Calculated properties

At the r2SCAN+rVV10 level, BiNbO4 (space group #88) shows a volume of the conventional unit cell (Z = 4) of 317.3 Å³.
At the DFT-PBEsol level, LaBiAl2O6 (space group P4/nbm) shows a volume of the conventional unit cell of 214.6 Å³ and a number of atoms in the cell of 20.
According to DFT-PBEsol, TiNbSi4 (space group #139) has a volume of the conventional unit cell of 194.7 Å³ and a number of formula units Z of 2.
According to MACE-MPA-0 (machine-learned potential), Cs3Na3P2 (space group P3m1) has a volume of the conventional unit cell (8 atoms) of 315.0 Å³.
According to MACE-MPA-0 (machine-learned potential), La4Mn3CoSi4 (space group #25) has a volume of the conventional unit cell of 251.7 Å³ and a number of formula units Z of 1.
According to PBE+U, Mo4Mn2InO17 (space group #164) has a volume of the conventional unit cell of 378.2 Å³ and a number of atoms in the cell of 24.
According to DFT-r2SCAN, PbCdTe2 (space group C2/m) has a volume of the conventional unit cell of 753.8 Å³, a number of atoms in the cell of 24 and a volume per atom of 31.41 Å³.
At the EAM (force field) level, Ti2Ag5 (space group I4/mmm) shows a volume of the conventional unit cell of 244.1 Å³ and a number of atoms in the cell of 14.
According to DFT-HSE06, zinc-blende CdTe (space group #216) has a volume of the conventional unit cell (8 atoms) of 284.0 Å³.
According to optB88-vdW, Tl2CdZnF6 (space group P4/mmm) has a volume of the conventional unit cell of 159.1 Å³ and a number of formula units Z of 1.
At the DFT-PBEsol level, Au6Ag2Zn3 (space group #12) shows a volume of the conventional unit cell of 353.5 Å³ and a number of formula units Z of 2.
At the WC level, CaCdO2 (space group #152) shows a volume of the conventional unit cell of 193.6 Å³ and a number of atoms in the cell of 12.